Simulation summary

r²SCAN+rVV10 gives hexagonal Mg4Pt2GaSi [P-6m2] a shear modulus of 66 GPa and a Young's modulus of 165 GPa.
r²SCAN gives TiAl [Cmcm] a shear modulus of 65.4 GPa, a Young's modulus of 166 GPa, a Poisson ratio of 0.27, a density of 3.80 g/cm³, a hydrostatic bulk modulus of 122 GPa and a universal anisotropy index of 1.2. Experiment gives TiAl (P4/mmm) a shear modulus of 66 GPa and a Young's modulus of 170 GPa. Experiment gives TiAl (γ, P4/mmm) a Poisson's ratio of 0.238, a density of 3.83 g/cm³ and a bulk modulus of 111 GPa.
r²SCAN+U predicts that Sr3LaFe2Ta2O12 [P1] has a shear modulus of 71.3 GPa, a Young's modulus of 186 GPa, a Poisson ratio of 0.31, a density of 6.95 g/cm³, a hydrostatic bulk modulus of 161 GPa and a universal anisotropy index of 0.16.
r²SCAN gives trigonal Pd4Cu3Al2 [P-3m1] a shear modulus of 60.0 GPa, a Young's modulus of 161 GPa, a Poisson ratio of 0.34, a density of 9.25 g/cm³, a hydrostatic bulk modulus of 172 GPa and a universal anisotropy index of 2.3.
r²SCAN predicts that SrLaSi4 [I-4m2] has a shear modulus of 47.7 GPa, a Young's modulus of 117 GPa, a Poisson ratio of 0.22, a density of 4.19 g/cm³, a hydrostatic bulk modulus of 68.7 GPa and a universal anisotropy index of 0.21.
GGA-PBEsol gives rhombohedral hafnium nitride (HfN) [R-3m] a shear modulus of 179 GPa and a Young's modulus of 442 GPa. Measurements on HfN (cubic, Fm-3m) find a shear modulus of 202 GPa. Measurements on HfN (rock salt, Fm-3m) find a Young's modulus of 411 GPa.
r²SCAN gives hexagonal La5Pb3Sb [P63/mcm] a shear modulus of 23.0 GPa, a Young's modulus of 58.2 GPa, a Poisson ratio of 0.27, a density of 7.73 g/cm³, a hydrostatic bulk modulus of 34.7 GPa and a universal anisotropy index of 1.9.
r²SCAN+rVV10 gives rhombohedral lithium hexafluoroantimonate (LiSbF6) [R-3] a shear modulus of 24 GPa and a Young's modulus of 56 GPa.
r²SCAN gives Y2PtAl6Ge4 [R-3m] a shear modulus of 53.7 GPa, a Young's modulus of 134 GPa, a Poisson ratio of 0.25, a density of 5.29 g/cm³, a hydrostatic bulk modulus of 88.5 GPa and a universal anisotropy index of 0.20.
r²SCAN gives orthorhombic Ba2ReO3N [Cmcm] a shear modulus of 59 GPa and a Young's modulus of 153 GPa.
r²SCAN predicts that Fe2CoPt4Cu [P4mm] has a shear modulus of 87 GPa and a Young's modulus of 232 GPa.
r²SCAN+rVV10 predicts that Al4SbP3 [Amm2] has a shear modulus of 45 GPa and a Young's modulus of 113 GPa.
r²SCAN predicts that orthorhombic Cu2ZnO3 [Pmmn] has a shear modulus of 46.4 GPa, a Young's modulus of 122 GPa, a Poisson ratio of 0.31, a density of 6.50 g/cm³, a hydrostatic bulk modulus of 84.2 GPa and a universal anisotropy index of 2.0.
r²SCAN gives monoclinic Y8PtGa2 [C2/m] a shear modulus of 25.9 GPa, a Young's modulus of 67.6 GPa, a Poisson ratio of 0.30, a density of 5.82 g/cm³, a hydrostatic bulk modulus of 56.8 GPa and a universal anisotropy index of 1.1.
r²SCAN predicts that tetragonal LaNiPdSn2 [P4/nmm] has a shear modulus of 32.0 GPa, a Young's modulus of 86.8 GPa, a Poisson ratio of 0.36, a density of 8.43 g/cm³ and a hydrostatic bulk modulus of 101 GPa.
r²SCAN gives LaNiTeO6 [C2] a shear modulus of 56 GPa and a Young's modulus of 148 GPa.
r²SCAN predicts that cubic ZrTiMnIr [F-43m] has a shear modulus of 90.4 GPa, a Young's modulus of 236 GPa, a Poisson ratio of 0.31, a density of 10.4 g/cm³, a hydrostatic bulk modulus of 202 GPa and a universal anisotropy index of 0.42.
r²SCAN gives Ta4AlSi [I422] a shear modulus of 125 GPa, a Young's modulus of 312 GPa, a Poisson ratio of 0.25, a density of 13.1 g/cm³, a hydrostatic bulk modulus of 209 GPa and a universal anisotropy index of 0.38.
r²SCAN gives rhombohedral Mg6In8Ga [R-3] a shear modulus of 13.1 GPa, a Young's modulus of 35.6 GPa, a Poisson ratio of 0.36, a density of 5.11 g/cm³, a hydrostatic bulk modulus of 41.6 GPa and a universal anisotropy index of 0.35.
r²SCAN gives BaTiTeO6 [P312] a shear modulus of 41.2 GPa, a Young's modulus of 108 GPa, a Poisson ratio of 0.31, a density of 4.98 g/cm³, a hydrostatic bulk modulus of 89.5 GPa and a universal anisotropy index of 1.4.
r²SCAN predicts that monoclinic Cu8Zn2Ge [C2/m] has a shear modulus of 46.2 GPa, a Young's modulus of 125 GPa, a Poisson ratio of 0.36, a density of 8.87 g/cm³, a hydrostatic bulk modulus of 146 GPa and a universal anisotropy index of 2.9.
r²SCAN gives Mg5Cu3 [P4/mmm] a shear modulus of 39.1 GPa, a Young's modulus of 96.6 GPa, a Poisson ratio of 0.23, a density of 3.83 g/cm³, a hydrostatic bulk modulus of 60.0 GPa and a universal anisotropy index of 2.1.
r²SCAN gives hexagonal CoZn3 [P63/mmc] a shear modulus of 56 GPa and a Young's modulus of 144 GPa.
r²SCAN+rVV10 predicts that orthorhombic Cu2HgGeTe2Se2 [Fmm2] has a shear modulus of 22.1 GPa, a Young's modulus of 58.9 GPa, a Poisson ratio of 0.33, a density of 6.62 g/cm³, a hydrostatic bulk modulus of 59.2 GPa and a universal anisotropy index of 0.89.